{"formula": "TiHfTaNbO8", "sg": "P-1", "xc": "SevenNet-0 (machine-learned potential)", "cell volume (12 atoms) [Å³]": 144.6}
{"formula": "RbBa3Ir6O19", "sg": "R3", "xc": "r2SCAN", "unit cell volume (hexagonal axes) [Å³]": 1266, "number of formula units Z": 3, "volume per atom [Å³]": 14.55}
{"formula": "CePuPS", "sg": "R3m", "xc": "r2SCAN", "volume of the unit cell (hexagonal axes) [Å³]": 286.9, "number of atoms in the cell": 12, "volume per atom [Å³]": 23.91}
{"formula": "Sr2GeO4", "sg": "I4/mmm", "xc": "PBEsol", "volume of the conventional unit cell (Z = 2) [Å³]": 180.2}
{"formula": "Ba4Sc7HfZr4SbS23", "sg": "P1", "xc": "r²SCAN+rVV10", "unit cell volume (40 atoms) [Å³]": 1069, "volume per atom [Å³]": 26.73}
{"formula": "Li3B13N13", "sg": "Pm", "xc": "r²SCAN+rVV10", "conventional cell volume (Z = 1) [Å³]": 257.2}
{"formula": "NiGaTe2", "sg": "P-3m1", "xc": "r²SCAN+rVV10", "unit-cell volume (Z = 20) [Å³]": 1926}
{"formula": "Rb2PtC2", "sg": "P-3m1", "xc": "PBEsol", "cell volume [Å³]": 128.6, "number of atoms in the cell": 5}
{"formula": "Ba2MnZn2As2O2", "sg": "I4/mmm", "xc": "r2SCAN", "unit cell volume [Å³]": 347.5, "number of atoms in the cell": 18, "volume per atom [Å³]": 19.30}
{"formula": "MgRh6Pt", "sg": "C2/m", "xc": "PBEsol", "unit cell volume (Z = 2) [Å³]": 222.5, "volume per atom [Å³]": 13.91}
{"formula": "TlCr(SO4)2", "sg": "C2/m", "xc": "r²SCAN+U", "cell volume (24 atoms) [Å³]": 340.1}
{"formula": "GdLaON", "sg": "P2/m", "xc": "SevenNet-l3i5 (machine-learned potential)", "volume of the conventional unit cell [Å³]": 130.6, "number of atoms in the cell": 8, "volume per atom [Å³]": 16.33}
{"formula": "CrAl6", "sg": "Cmcm", "xc": "revTPSS", "cell volume V [Å³]": 434.6, "number of atoms in the cell": 28}
{"formula": "CdZn3Se3Te", "sg": "R3m", "xc": "r2SCAN", "volume of the conventional unit cell (hexagonal axes, 24 atoms) [Å³]": 614.8}
{"formula": "3C-SiC", "sg": "F-43m", "xc": "MACE-MPA-0 (machine-learned potential)", "volume of the unit cell (8 atoms) [Å³]": 84.40, "volume per atom [Å³]": 10.55}
{"formula": "YTlS2", "sg": "R-3m", "xc": "PET-OMAD-S (machine-learned potential)", "conventional cell volume (hexagonal axes) [Å³]": 300.4, "number of formula units Z": 3}